Simulation summary

Ge vacancy in Rb2GeS3 (C2/m) (in the growth that favours it most) was studied in r2SCAN+rVV10 with HSE06 band edges, where its formation energy with the Fermi level at midgap equals 0.67 eV.
Within r2SCAN, Gd3Ni6Si2 (Im-3m) is found to have an electron population outside the atomic regions per formula unit of 0.11.
Ga₆Au₃Ca₂ (No. 189) was studied in r2SCAN, where its Au 5d electron count per atom (filled states) equals 9.6, its gold 5d band centre (filled states only, Fermi level at zero) equals -5.28 eV, its Ga 4s electron count per atom (filled states) equals 1.2, its gallium 4s band centre (filled states only, Fermi level at zero) equals -6.31 eV, its Ga 4p electron count per atom (filled states) equals 2.3 and its gallium 4p band centre (filled states only, Fermi level at zero) equals -3.37 eV.
Within HSE06, ZnMg₂SeS₂ (110) (No. 36) (terminated by MgZnSeS over Mg₂S₂, from the bulk band edges) is found to have a surface ionization potential (IP) of 6.98 eV.
amorphous As₄₅In₁₅Se₄₀ was studied in r2SCAN+rVV10 (remark: a learned potential made the glass; this method failed its lab check; its conductivities tend to be low), where its Allen-Feldman thermal conductivity at 100 K equals 0.147 W m-1 K-1, its Allen-Feldman thermal conductivity at 150 K equals 0.157 W m-1 K-1, its Allen-Feldman thermal conductivity at 200 K equals 0.161 W m-1 K-1, its Allen-Feldman thermal conductivity at 250 K equals 0.163 W m-1 K-1, its Allen-Feldman thermal conductivity at 400 K equals 0.165 W m-1 K-1 and its Allen-Feldman thermal conductivity at 500 K equals 0.166 W m-1 K-1.
Within r2SCAN+U, CaCo(CO3)2 (R-3) (at 600 K) is found to have a lattice thermal conductivity (kL) of 2.9 W m-1 K-1, an isotopically pure lattice thermal conductivity of 2.9 W m-1 K-1, a lattice thermal conductivity at a grain size of 100 nm of 2.5 W m-1 K-1, a phonon thermal diffusivity Dph of 0.90 mm²/s, a heat capacity at constant volume (Cv) of 3.19 MJ/(m³ K) and an anharmonic phonon line width in % of frequency (heat-capacity-weighted average) of 4.3.
Within r2SCAN+rVV10, the 119Sn Mössbauer resonance in Sn₂TlCl₆ (No. 12) is found to have a tin isomer shift referenced to SnO₂ or CaSnO₃ of 3.07 mm/s, a tin quadrupole splitting Δ of 0.64 mm/s, a principal EFG component Vzz at the Sn site of -7.47 ×10²¹ V/m² and a ηQ(Sn) of 0.43.
BePt₂Fe (No. 123) was studied in r2SCAN, where its ΔHf equals -0.57 eV atom⁻¹.
Within r2SCAN+rVV10, tetragonal BaAu₂O₄(110) covered by hexagonal molybdenum diselenide (0001) is found to have an interface separation energy of 0.245 J/m^2, a shortest film–substrate distance of 2.46 Å and a dipole potential step across the interface of -1.51 eV.
Ag₂Tl₂Rb₃CsTe₄ (No. 6) was studied in PBE0-1/3, where its cell volume per atom equals 39.5 Å³/atom.
NiMg₂P₂ (No. 164) was studied in r2SCAN+rVV10, where its total magnetic moment per atom equals 0.00 μB per atom.
cubic cadmium selenide (100) covered by tetragonal bismuth oxychloride (001) was studied in r2SCAN+rVV10, where its interface separation energy equals 0.222 J/m^2, its shortest film–substrate distance equals 3.14 Å and its dipole potential step across the interface equals -0.265 eV.